First-principles data

compound & space group & functional & result \\
\hline
RhCoFe2 & F-43m & GGA-PBE & unit-cell volume 201.1 Å³; number of atoms in the cell 16 \\
Zr2Sr3O7 & I4/mmm & r2SCANh & unit-cell volume 356.6 Å³; number of atoms in the cell 24; volume per atom 14.86 Å³ \\
NbTa2ZrN4 & P2/m & r2SCAN+rVV10 & cell volume V (8 atoms) 87.72 Å³; volume per atom 10.96 Å³ \\
ordered Ga0.2Al0.8P & I-4m2 & r²SCAN & unit cell volume (20 atoms) 408.7 Å³ \\